Computed values

Mg$_{2}$Hf$_{3}$TiO$_{10}$ (magnesium hafnium titanium oxide) (Cm) by PBEsol+DMFT → highest long-lived on-site d-electron moment in the paramagnetic (PM) phase 0.000 μB, largest instantaneous d-shell magnetic moment 1.163 μB
NbWTi2O8 (Cmm2) by PBEsol+DMFT → highest long-lived on-site d-electron moment in the paramagnetic (PM) phase 0.159 μB, largest instantaneous d-shell magnetic moment 1.409 μB
Co-Ag-Al compound Co$_{2}$AgAl (P4/mmm), constrained to the Co$_{2}$CuAl lattice by PBEsol+DMFT → highest long-lived on-site d-electron moment in the paramagnetic (PM) phase 0.555 μB, largest instantaneous d-shell magnetic moment 1.448 μB, quasi-particle mass in units of the bare band mass 1.939
Ti$_{2}$MoGe$_{2}$Si$_{4}$ (C222) by PBEsol+DMFT → highest long-lived on-site d-electron moment in the paramagnetic (PM) phase 0.087 μB, largest instantaneous d-shell magnetic moment 1.719 μB, quasi-particle mass in units of the bare band mass 1.095